compound  space group  functional  result
Rb₂Sr₂C₃O₉  #199  DFT (r2SCAN)  electrons per atom (filled shells, Rb 4p) 6.0; band centre from the valence band top (filled shells, Rb 4p) -9.50 eV; electrons per atom (filled shells, C 2p) 1.4; band centre from the valence band top (filled shells, C 2p) -5.56 eV; electrons per atom (filled shells, O 2p) 4.9; band centre from the valence band top (filled shells, O 2p) -2.74 eV
Pt₃Co  #47  DFT (r2SCAN)  electrons per atom (filled shells, Co 3d) 7.6; band centre from the Fermi level (filled shells, Co 3d) -2.82 eV; electrons per atom (filled shells, Pt 5d) 9.0; band centre from the Fermi level (filled shells, Pt 5d) -3.51 eV
Sn₃Ni₂Ca  #12  DFT (r2SCAN)  electrons per atom (filled shells, Ni 3d) 9.0; band centre from the Fermi level (filled shells, Ni 3d) -1.86 eV; electrons per atom (filled shells, Sn 5s) 1.5; band centre from the Fermi level (filled shells, Sn 5s) -7.70 eV; electrons per atom (filled shells, Sn 5p) 3.0; band centre from the Fermi level (filled shells, Sn 5p) -3.42 eV
Pt₅Rh  #12  DFT (r2SCAN)  electrons per atom (filled shells, Rh 4d) 8.1; band centre from the Fermi level (filled shells, Rh 4d) -2.76 eV; electrons per atom (filled shells, Pt 5d) 8.9; band centre from the Fermi level (filled shells, Pt 5d) -3.50 eV